crystal; symmetry; theory; remark; result
monoclinic NbAsO4; C2/c; r²SCAN; -; total magnetic moment per formula unit 0.00 μ_B
monoclinic KTi3O6; P21/m; HSE; another spin order may be lower; magnetic moment 1.0 μB/formula unit
cubic RhPt3Si8; Pm-3m; r²SCAN; -; magnetic moment 0.00 μB per formula unit
monoclinic PtTi13O28; C2; r²SCAN+U; -; net moment 0.00 μB/formula unit
orthorhombic Nd4O4Se3; Amm2; r²SCAN+rVV10; 4f moments left out; magnetic moment 0.00 μB/formula unit
Ce2PaO6; P-3m1; r²SCAN; -; magnetic moment 1.00 μB per formula unit
cubic LiCo3C; Pm-3m; GGA-PBEsol; -; net magnetic moment 2.03 μB per formula unit
orthorhombic MnB4; Immm; r²SCAN; -; total spin moment per formula unit 0.00 μB
tetragonal Li2CrF4; P4/mcc; r²SCAN+U; -; magnetic moment 0.00 μB/formula unit
tetragonal RaBaCoF6; I4mm; r²SCAN; -; magnetic moment 0.00 μB/formula unit
rhombohedral MnPtF6; R-3; r²SCAN+rVV10; -; net moment 0.00 μB/formula unit
cubic CoAlSi; F-43m; r²SCAN; -; magnetic moment 0.00 μB per formula unit
monoclinic K2Mn3SnAs4; Cm; r²SCAN+rVV10; -; total magnetic moment per formula unit 0.00 μ_B
monoclinic PdTa2S6; C2/m; GGA-PBEsol; -; total magnetic moment per formula unit 0.00 μ_B
monoclinic Fe3Ni2; C2/m; GGA-PBE; -; net moment 9.12 μB/formula unit
monoclinic Nb3Os5Si4; Pm; GGA-PBE; -; total spin moment 0.00 μB/formula unit
tetragonal Mg2MnF6; P42/mnm; r²SCAN+U; the magnetic order is undecided; magnetic moment 5.00 μB/formula unit
orthorhombic CdAs2; Pna21; r²SCAN+rVV10; -; total magnetic moment 0.00 μB per formula unit
orthorhombic CoMn2F6; Pnnm; r²SCAN+U; -; total spin moment 0.00 μB/formula unit
hexagonal Li2AuBi; P63/mmc; r²SCAN; -; magnetic moment 0.00 μB/formula unit
trigonal Cr2PdTe6; P-31m; HSE; other calculations of this phase find no net moment; total magnetic moment per formula unit 5.11 μB
cubic Cs3CoF6; Fm-3m; GGA-PBE; not the ground state; total spin moment per formula unit 4.0 μB
tetragonal CoPd3Pt4; I4/mmm; r²SCAN; -; total spin moment per formula unit 4.83 μB
hexagonal Y2Mn3Ni; P63/mmc; r²SCAN; -; magnetic moment 2.99 μB/formula unit
InF3; R-3c; r²SCAN; -; total magnetic moment 0.00 μB per formula unit
Nd3InC; Pm-3m; r²SCAN+rVV10; 4f moments left out; total spin moment 0.00 μB/formula unit
tetragonal YbUN2; I41/amd; r²SCAN; -; net moment 0.00 μB/formula unit
tetragonal CuMnTeO6; P42nm; r²SCAN+U; -; magnetic moment 2.00 μB per formula unit
orthorhombic Ti3O4F3; Pmmm; r²SCAN+rVV10; -; magnetic moment 0.89 μB per formula unit
T′-Nd2CuO4; I4/mmm; revTPSS; 4f moments left out; magnetic moment 0.11 μB per formula unit
cubic LaFeO3; Pm-3m; GGA-PBEsol; another spin order may be lower; magnetic moment per formula unit 2.70 μB
triclinic MnP2O7; P-1; r²SCAN+U; -; total magnetic moment per formula unit 3.0 μB